Calculated properties

According to PBEsol, TiMnCo2 [P4/mmm] has a total magnetic moment of 4.79 μB per formula unit.
According to HSE06, Hf2GeN4 [Pmma] has a M_tot of 0.00 μB per formula unit.
At the r2SCAN level, Cs3Tl(TeO3)2 [P3] shows a magnetic moment per formula unit of 0.00 μB.
At the r2SCANh level, bismuth niobate [Cc] shows a net magnetic moment of 0.00 μB per formula unit.
According to r2SCAN, Yb2Zr4Nb4C9 [R-3m] has a total magnetic moment per formula unit of 0.00 μB.
According to r2SCAN, LaNiIn3Sn [Cmcm] has a total spin moment of 0.00 μB per formula unit.
At the r2SCAN+rVV10 level, Si4B2O11 [P-1] shows a net moment of 0.00 μB/formula unit.
At the PBE level, Al3Cr2O5(OH)5 [Cm] shows a magnetic moment of 0.00 μB/formula unit.
At the PW91 level, B2 CoFe shows a magnetic moment per formula unit of 4.45 μB.
According to LDA, Pt3PdNi4 [P4mm] has a magnetic moment of 3.41 μB per formula unit.
According to r2SCAN+U+rVV10, Sr2PbMnBr8 [P2/m] has a total spin moment per formula unit of 0.00 μB.
According to r2SCAN, Lu2AsTe [R-3m] has a total spin moment of 0.00 μB/formula unit.
According to PBEsol, Ta3Nb5 [P4/mmm] has a total spin moment of 0.00 μB per formula unit.
At the revPBE level, Fe2MnGa [Fm-3m] (remark: in its own antiferromagnetic order) shows a total spin moment of 0.00 μB/formula unit.
At the r2SCAN+rVV10 level, Ge2TeS [P21/c] shows a magnetic moment per formula unit of 0.00 μB.
According to TM, WTiV2O8 [Cm] (remark: another spin order may be lower) has a total spin moment of 3.72 μB/formula unit.
According to r2SCAN+U, YCuO2 [Pmmn] has a magnetic moment per formula unit of 0.00 μB.
According to PBE+U, Fe5ZnO8 [Cm] (remark: another spin order may be lower) has a magnetic moment per formula unit of 14.0 μB.
According to r2SCAN, HoTi2Al [I4/mmm] (remark: 4f moments left out; the magnetic order is undecided) has a magnetic moment of 0.51 μB per formula unit.
At the r2SCAN level, Ti3FeCo2N [Fd-3m] shows a net moment of 4.25 μB/formula unit.
At the PBE level, HfCoAs [Pnma] shows a total spin moment of 0.00 μB/formula unit.
At the r2SCAN+rVV10 level, KIr2Sb2 [I4/mmm] shows a net moment per formula unit of 0.00 μB.
According to optB88-vdW, manganese(II) selenide [P63/mmc] (remark: not the ground state) has a total spin moment of 4.52 μB per formula unit.
According to r2SCAN, NaCuTeF [P4/nmm] has a net moment per formula unit of 0.00 μB.
According to r2SCAN+rVV10, CaNbO2N [I212121] has a total magnetic moment of 0.00 μB/formula unit.
According to HSE06, AgCdGaSe3 [I-42d] has a magnetic moment of 0.00 μB per formula unit.
At the r2SCAN+rVV10 level, Cu3In2Sb4 [Pbca] shows a magnetic moment of 0.00 μB/formula unit.
According to r2SCAN, Fe8Pt [I4/mmm] has a M_tot of 22.40 μB per formula unit.
At the r2SCAN level, K2Ra2BaO4 [Cm] shows a magnetic moment of 0.00 μB/formula unit.
According to r2SCAN, Mn3AsN [P-4m2] has a net magnetic moment of 0.00 μB/formula unit.
According to PBEsol, Sr4As2O [I4/mmm] has a total spin moment of 0.00 μB/formula unit.
At the r2SCAN level, Ba4OF6 [P42/nmc] shows a total spin moment per formula unit of 0.00 μB.